{"compound": "InAl3O6", "space_group": "No. 8", "method": "DFT (PBE)", "volume of the unit cell [Å³]": 207.3, "number of formula units Z": 2}